Calculated properties

r2SCAN run on Heusler ScPd2In finished: cell volume V = 278.6 Å³, number of atoms in the cell = 16, volume per atom = 17.41 Å³